Bi2 Fe1 Ir1 O8 (Cmmm); HSE06; theoretical band gap E_g: 0.00 eV
Mo2 Ti2 V1 (I4/mmm); r2SCAN+rVV10; theoretical band gap E_g: 0.00 eV
Al1 Bi1 O3 (C2/c); r2SCAN; theoretical band gap E_g: 2.82 eV
Ba2 O2 S2 Sn1 (I4/mmm); HSE06; theoretical band gap E_g: 1.86 eV
Ge1 Hf4 Si1 (P4/mcc); r2SCAN; theoretical band gap E_g: 0.00 eV
HgZn2PuO6 (P1); HSE06; theoretical band gap E_g: 2.45 eV
BiPaS4 (C2/m); HSE06; theoretical band gap E_g: 2.32 eV
Pt5Ni4 (C2/m); PBEsol; theoretical band gap E_g: 0.00 eV
tellurium(IV) fluoride (P2₁2₁2₁); GW (G₀W₀@r2SCAN); theoretical band gap E_g: 7.64 eV
Cu2Zn0.625Mg0.375SiS4 (Pmn21), random alloy; HSE06; theoretical band gap E_g: 2.75 eV
Be2 Na2 O4 Zn1 (C2/m); r2SCAN; theoretical band gap E_g: 3.09 eV
C₈H₂₄Cl₂AgN₄O₈ (P1̄); PBEsol+D3(BJ) (remark: doubtful: the cells may be in different spin or electronic states, so their differences needn't come from the stated change); theoretical band gap E_g: 0.00 eV